Simulation summary

Crystal  Space group  Method  Result
La1 O3 Sc1  P63/mmc  DFT-r2SCAN  mean Bader charge (La) 2.14 e; mean Bader charge (Sc) 2.08 e; mean Bader charge (O) -1.40 e
Ba3 Ga1 Sn3  C2/m  DFT-r2SCAN  mean Bader charge (Ba) 1.18 e; mean Bader charge (Ga) -0.42 e; mean Bader charge (Sn) -1.04 e
CaAg8Te6  R-3  r2SCAN+rVV10  mean Bader charge (Ag) 0.12 e; mean Bader charge (Ca) 1.42 e; mean Bader charge (Te) -0.39 e
F1 Fe1 Rh1  P2/m  DFT-r2SCAN  mean Bader charge (Fe) 1.03 e; mean Bader charge (Rh) -0.25 e; mean Bader charge (F) -0.78 e
C6H4BO2Br  C2/c  r2SCAN+rVV10  mean Bader charge (C) 0.14 e; mean Bader charge (H) 0.08 e; mean Bader charge (B) 2.20 e; mean Bader charge (O) -1.37 e; mean Bader charge (Br) -0.63 e
S7 Sb2 Ta2  Imm2  r2SCAN+rVV10  mean Bader charge (Ta) 1.94 e; mean Bader charge (Sb) 1.12 e; mean Bader charge (S) -0.87 e
LaYAgIn  F-43m  DFT-r2SCAN  mean Bader charge (La) 1.30 e; mean Bader charge (Y) 1.54 e; mean Bader charge (Ag) -1.19 e; mean Bader charge (In) -1.65 e
HoAgTe2  P-421m  r2SCAN+rVV10  mean Bader charge (Ag) 0.12 e; mean Bader charge (Ho) 1.78 e; mean Bader charge (Te) -0.95 e